DFT results

When the (011) surface of Y(SO4)(OH) (space group P21/c) (ending in O (out of SO) over O (out of YO), half a plane of H, Y (out of YO), 2 O, S (out of SO) and 2 O) is calculated with DFT (r2SCAN), the γ_surf is 0.52 J m⁻².
When the (010) surface of Au3Sb2 (space group Pbam) (8.4 Å film) is calculated with HISS+SOC (remark: doubtful: it includes the strain energy of another functional's geometry), the γ_surf is 0.47 J m⁻².